DFT results

r2SCAN+rVV10 and r2SCAN predicts that Bi4As2S3 (P-3m1) has a total integrated IR intensity of 13158 km/mol and a max. polar LO freq. of 242 cm⁻¹.